C<sub>15</sub>H<sub>10</sub>N<sub>4</sub> [#2]
functional: r2SCAN+rVV10 shifted to the HSE06 gap
lowest photon energy with direct absorption coefficient α<sub>dir</sub> ≥ 10 μm⁻¹: 1.66 eV

Fr<sub>2</sub>NaSbF<sub>6</sub> [#225]
functional: r2SCAN shifted to the HSE06 gap + spin-orbit coupling
lowest photon energy with direct absorption coefficient α<sub>dir</sub> ≥ 10 μm⁻¹: 5.51 eV
direct-transition absorption coefficient α(589 nm): 0.00 per μm
ideal PCE at 0.5 μm absorber thickness (direct transitions only): 0.0 %

ZrGeF6 [Fm-3m]
functional: r2SCAN shifted to the HSE06 gap
lowest photon energy with direct absorption coefficient α<sub>dir</sub> ≥ 10 μm⁻¹: 6.29 eV
direct-transition absorption coefficient α(589 nm): 0.00 per μm
ideal PCE at 0.5 μm absorber thickness (direct transitions only): 0.0 %

Ag3MnF7 [Cm]
functional: r2SCAN+U shifted to the HSE06 gap
lowest photon energy with direct absorption coefficient α<sub>dir</sub> ≥ 10 μm⁻¹: 1.10 eV
ideal PCE at 0.5 μm absorber thickness (direct transitions only): 30.1 %

Cs<sub>2</sub>AgYI<sub>6</sub> [#225]
functional: r2SCAN+rVV10 shifted to the HSE06 gap
lowest photon energy with direct absorption coefficient α<sub>dir</sub> ≥ 10 μm⁻¹: 3.99 eV
direct-transition absorption coefficient α(589 nm): 0.00 per μm
ideal PCE at 0.5 μm absorber thickness (direct transitions only): 0.1 %

K<sub>4</sub>HF<sub>3</sub> [#221]
functional: r2SCAN shifted to the HSE06 gap
lowest photon energy with direct absorption coefficient α<sub>dir</sub> ≥ 10 μm⁻¹: 6.31 eV
direct-transition absorption coefficient α(589 nm): 0.00 per μm
ideal PCE at 0.5 μm absorber thickness (direct transitions only): 0.0 %

NaCa<sub>2</sub>TcH<sub>6</sub> [#225]
functional: r2SCAN shifted to the HSE06 gap
lowest photon energy with direct absorption coefficient α<sub>dir</sub> ≥ 10 μm⁻¹: 3.75 eV
direct-transition absorption coefficient α(589 nm): 0.00 per μm
ideal PCE at 0.5 μm absorber thickness (direct transitions only): 1.6 %

pyrochlore Ca<sub>2</sub>Nb<sub>2</sub>O<sub>7</sub>
functional: r2SCAN shifted to the HSE06 gap
lowest photon energy with direct absorption coefficient α<sub>dir</sub> ≥ 10 μm⁻¹: 4.41 eV
direct-transition absorption coefficient α(589 nm): 0.00 per μm
ideal PCE at 0.5 μm absorber thickness (direct transitions only): 2.9 %